DFT results

r²SCAN+rVV10 run on K4Au2BiAs (Amm2) finished: mh* along c = 1.5 mₑ, m*h,a = 1.6 mₑ, effective mass of holes in the b direction = 3.6 mₑ
DFT-r2SCAN run on Cu2In2Hf3Se8 (C2/m) finished: effective mass of holes in the b direction = 0.33 mₑ, m* of holes at 9° from the normal to (001) = 0.83 mₑ, hole effective mass at 9° from the a axis = 6.3 mₑ
r²SCAN+rVV10 run on NbHBr6 (P-1) finished: hole effective mass mh* at 21° from the b* axis = 1.5 mₑ, m*h (11° off [11−1]) = 2.2 mₑ, hole effective mass at 23° from the a axis = 12 mₑ
r²SCAN+rVV10 run on H3PO3 (Pna21) finished: mh* along c = 7.0 mₑ, m*h,a = 8.3 mₑ, effective mass of holes in the b direction = 12 mₑ